| compound | space group | case | functional | result |
|---|---|---|---|---|
| Bi2TmO4I | P4/mmm | T = 300 K | DFT (r2SCAN) | median speed (heat carriers along the best direction) 1.7 km/s; median lifetime (heat carriers along the best direction) 9.5 ps |
| MoZnO4 | P2/c | T = 300 K | DFT (r2SCAN) | median speed (heat carriers along the worst direction) 1.7 km/s; median lifetime (heat carriers along the worst direction) 3.3 ps |
| CuRbO2 | Cmcm | T = 300 K | DFT (r2SCAN) | median speed (heat carriers along the worst direction) 1.3 km/s; median lifetime (heat carriers along the worst direction) 16 ps |
| β-SeO2 | - | T = 300 K | r2SCAN+rVV10 | median speed (heat carriers) 2.2 km/s |
| AlBiSr2S5 | Cmc21 | T = 600 K | DFT (r2SCAN) | median speed (heat carriers along the worst direction) 1.7 km/s; median lifetime (heat carriers along the worst direction) 8.7 ps |
| K2GeAs2 | Ibam | at 300 K | r2SCAN+rVV10 | median speed (heat carriers along the worst direction) 1.3 km/s; median lifetime (heat carriers along the worst direction) 7.9 ps |
| Th2PbRb2Te6 | C2/m | T = 300 K | r2SCAN+rVV10 | median speed (heat carriers along the best direction) 1.1 km/s; median lifetime (heat carriers along the best direction) 15 ps |
| TlZr2(PO4)3 | R-3c | at 300 K | DFT (r2SCAN) | median speed (heat carriers) 2.3 km/s |
| Hf2La2O5Se2 | I4/mmm | T = 300 K | DFT (r2SCAN) | median speed (heat carriers along the worst direction) 1.9 km/s; median lifetime (heat carriers along the worst direction) 48 ps |
| CaRu2O6 | P-31m | at 600 K | DFT (r2SCAN) | median speed (heat carriers along the worst direction) 1.6 km/s; median lifetime (heat carriers along the worst direction) 5.4 ps |
| RbYbO2 | R-3m | at 600 K | DFT (r2SCAN) | median speed (heat carriers along the best direction) 1.9 km/s; median lifetime (heat carriers along the best direction) 3.8 ps |
| Mg2P2Se6 | R-3 | at 600 K | r2SCAN+rVV10 | median speed (heat carriers along the best direction) 2.1 km/s; median lifetime (heat carriers along the best direction) 7.9 ps |
| SrMn2As2 | I4/mmm | at 600 K | DFT (r2SCAN) | median speed (heat carriers along the best direction) 1.4 km/s; median lifetime (heat carriers along the best direction) 2.1 ps |
| Ga2Cs4Se5 | P-1 | T = 300 K | r2SCAN+rVV10 | median speed (heat carriers along the best direction) 1.0 km/s; median lifetime (heat carriers along the best direction) 6.7 ps |
| PbLiP3O9 | P-1 | T = 300 K | DFT (r2SCAN) | median speed (heat carriers along the best direction) 1.6 km/s |
| W2O11P2 | Pnma | T = 300 K | DFT (r2SCAN) | median speed (heat carriers along the worst direction) 1.8 km/s; median lifetime (heat carriers along the worst direction) 30 ps |
| CoCs2O3 | Cmce | T = 300 K | r2SCAN+U | median speed (heat carriers along the worst direction) 1.2 km/s; median lifetime (heat carriers along the worst direction) 14 ps |
| CaAu2S4O16 | C2/m | T = 300 K | DFT (r2SCAN) | median speed (heat carriers along the best direction) 2.1 km/s; median lifetime (heat carriers along the best direction) 4.9 ps |
| ZnSeO3 | P21/c | T = 300 K | DFT (r2SCAN) | median speed (heat carriers along the worst direction) 1.3 km/s; median lifetime (heat carriers along the worst direction) 13 ps |
| ordered WSe0.5S1.5 | Pm | T = 600 K | r2SCAN+rVV10 | median speed (heat carriers along the worst direction) 1.2 km/s; median lifetime (heat carriers along the worst direction) 58 ps |
| CsK2Sc(PO4)2 | P-3m1 | at 300 K | DFT (r2SCAN) | median speed (heat carriers) 2.5 km/s |
| BiYSe3 | P21/m | T = 600 K | r2SCAN+rVV10 | median speed (heat carriers along the best direction) 1.2 km/s; median lifetime (heat carriers along the best direction) 5.4 ps |
| Pr2O2CN2 | P-3m1 | T = 300 K | DFT (r2SCAN) | median speed (heat carriers along the worst direction) 2.3 km/s; median lifetime (heat carriers along the worst direction) 17 ps |
| Ta2CuO6 | P-1 | T = 300 K | DFT (r2SCAN) | median speed (heat carriers along the worst direction) 1.5 km/s; median lifetime (heat carriers along the worst direction) 10 ps |
| SbSeI | Pnma | at 300 K | r2SCAN+rVV10 | median speed (heat carriers along the worst direction) 0.87 km/s; median lifetime (heat carriers along the worst direction) 15 ps |
| SnCr4Se8 | R-3m | T = 300 K | DFT (r2SCAN) | median speed (heat carriers along the best direction) 1.5 km/s; median lifetime (heat carriers along the best direction) 10 ps |
| SrPtSbO6 | P312 | at 600 K | DFT (r2SCAN) | median speed (heat carriers along the worst direction) 1.5 km/s; median lifetime (heat carriers along the worst direction) 7.2 ps |
| FeCuYBaO5 | P4mm | T = 600 K | r2SCAN+U | median speed (heat carriers along the best direction) 2.4 km/s; median lifetime (heat carriers along the best direction) 1.9 ps |
| gamma-GaSe | - | T = 300 K | r2SCAN+rVV10 | median speed (heat carriers along the worst direction) 1.3 km/s; median lifetime (heat carriers along the worst direction) 86 ps |
| GeO2 | I-4m2 | T = 600 K | DFT (r2SCAN) | median speed (heat carriers) 2.6 km/s |
| Au2BaGeSe2S2 | C2 | T = 600 K | r2SCAN+rVV10 | median speed (heat carriers along the best direction) 1.1 km/s; median lifetime (heat carriers along the best direction) 4.4 ps |
| TiCsBr3 | C2/m | T = 300 K | r2SCAN+U+rVV10 | median speed (heat carriers along the best direction) 1.2 km/s; median lifetime (heat carriers along the best direction) 2.0 ps |